At the r2SCAN level, Ti₅VMn₄ (P4/mmm) shows a maximum ρλ over the transport axes of 27.7 ×10⁻¹⁶ Ω m² and a spin polarization of the current of -39 %.

At the r2SCAN level, Y₄Rh₃Zn (Pmmm) shows a maximum ρλ over the transport axes of 18.3 ×10⁻¹⁶ Ω m².

At the r2SCAN level, Sc6Fe2Si (Immm) shows a maximum ρλ over the transport axes of 62.2 ×10⁻¹⁶ Ω m² and a spin polarization of the current of 28 %.

At the r2SCAN level, Mg₁₄HfSb (Amm2) shows a maximum ρλ over the transport axes of 19.4 ×10⁻¹⁶ Ω m².

At the r2SCAN level, SrPdPtSn (R3m) shows a maximum ρλ over the transport axes of 49.2 ×10⁻¹⁶ Ω m².

According to r2SCAN+rVV10, Ir₃AuBi₈ (R3̄) has a maximum ρλ over the transport axes of 25.3 ×10⁻¹⁶ Ω m².

At the r2SCAN level, Hf₂Ta₂Ir (I4/mmm) shows a maximum ρλ over the transport axes of 21.3 ×10⁻¹⁶ Ω m².

At the r2SCAN level, Sr₂Al₃ (Fdd2) shows a maximum ρλ over the transport axes of 44.1 ×10⁻¹⁶ Ω m².